Compound & Space group & Theory & Absorptive part of the interband relative permittivity at 3 eV & Absorptive part of the interband relative permittivity at 5 eV \\
\hline
P4Ru6Y & P-6m2 & r2SCAN & 19 & 11 \\